Simulation summary

| Compound | Symmetry | Functional | Remark | Result |
|---|---|---|---|---|
| LuLaO$_3$ | P$\bar{3}$m1, #164 | MACE-MPA-0 (machine-learned potential) | - | unit cell volume 145.6 Å³; number of atoms in the cell 10 |
| ordered Hf$_{0.25}$Zr$_{0.5}$Ti$_{0.25}$N | C2/m, #12 | PET-OMat-S (machine-learned potential) | - | volume of the conventional unit cell 183.0 Å³; number of atoms in the cell 16 |
| KTlLi4Nb2S8 | Pm | GGA-PBEsol | - | volume of the conventional unit cell (16 atoms) 423.9 Å³ |
| La2Rh3CuSn4 | P-4m2 | r²SCAN | - | cell volume 219.0 Å³; number of atoms in the cell 10 |
| hexagonal MnSb | - | PET-OMat-S (machine-learned potential) | - | unit-cell volume 80.56 Å³; number of formula units Z 2; volume per atom 20.14 Å³ |
| 2H-GaCuO$_2$ | - | GGA-PBE | - | volume of the conventional unit cell 90.88 Å³; number of atoms in the cell 8 |
| ZnMgBr$_4$ | P2/m, #10 | rev-vdW-DF2 | - | unit cell volume 155.8 Å³; number of formula units Z 1; volume per atom 25.96 Å³ |
| Sn$_3$IrCe | I4mm, #107 | GGA-PBEsol | - | conventional cell volume 243.1 Å³; number of formula units Z 2; volume per atom 24.31 Å³ |
| CsCl-type CuSc | - | r²SCAN | - | unit cell volume 33.92 Å³; number of atoms in the cell 2; volume per atom 16.96 Å³ |
| Mo$_4$Ta$_3$Nb$_2$ | P$\bar{3}$m1, #164 | HSE06 | - | cell volume (9 atoms) 149.9 Å³ |
| PtCe$_4$O$_9$ | Fmmm, #69 | r²SCAN | - | unit cell volume (112 atoms) 1495 Å³ |
| In2Al3As5 | I-4m2 | LDA | - | volume of the unit cell 486.7 Å³; number of formula units Z 2 |
| AuAsSe | Cm, #8 | HSE06+D3(BJ) | - | unit cell volume 243.5 Å³; number of formula units Z 4 |
| PaTh$_6$La$_2$S$_{10}$ | C2/m, #12 | r²SCAN | - | unit cell volume (38 atoms) 937.5 Å³ |
| InI | P6$_3$/mmc, #194 | MACE-MPA-0 (machine-learned potential) | doubtful: it relaxed to a cell whose proportions differ from the given one's by over 8% | unit cell volume 177.1 Å³; number of atoms in the cell 4 |
| Zn$_4$Mg$_2$Se$_4$STe | Cm, #8 | MACE-MPA-0 (machine-learned potential) | - | cell volume (Z = 2) 606.5 Å³ |
| Th$_3$As$_2$Se | Immm, #71 | r²SCAN+rVV10 | - | volume of the unit cell 319.2 Å³; number of formula units Z 2; volume per atom 26.60 Å³ |
| Co$_3$Ru$_7$Nb$_2$ | Pm, #6 | r²SCAN | doubtful | conventional cell volume 162.3 Å³; number of formula units Z 1 |
| HfRh5 | Cmmm | r²SCAN | - | conventional cell volume (12 atoms) 175.7 Å³ |
| MnAlO3 | R-3 | SOGGA | not the ground state | unit cell volume (hexagonal axes) 277.7 Å³; number of atoms in the cell 30 |
| ZnLi$_2$SiSe$_2$Te$_2$ | C2, #5 | GGA-PBEsol | - | unit cell volume 399.4 Å³; number of formula units Z 2 |
| MnNi | Cmmm | GGA-PBEsol | doubtful | volume of the unit cell (12 atoms) 133.1 Å³; volume per atom 11.09 Å³ |
| WVHfSi$_6$ | Fmm2, #42 | GGA-PBEsol | - | volume of the unit cell 500.4 Å³; number of formula units Z 4 |
| GaLiS$_2$ | P$\bar{3}$m1, #164 | PET-OMAD-S+D3(BJ) (machine-learned potential) | - | conventional cell volume 62.05 Å³; number of formula units Z 1 |